Y5AlS4 (#87) | DFT (r2SCAN) | unscreened free-carrier plasma energy ħω_p: 3.72 eV | unscreened plasma energy (minimum over polarisation directions): 3.43 eV | lowest plasmon energy: 14.97 eV | plasmonic quality factor −ε_1/ε_2 at 633 nm: 0.13 | solar-weighted absorptance of an optically thick sample: 52 % | daylight transmittance of a 10 nm film: 46 %
Ag3B2 (#2) | DFT (r2SCAN) | magnetization M: 0.00 μ_B/atom
NaPbIn2Br6 (#146) | hybrid DFT (HSE06) | calculated smallest direct gap: 0.78 eV
Cs2AgNbS4 (#70) | hybrid DFT (HSE06) | calculated band gap E_g: 2.79 eV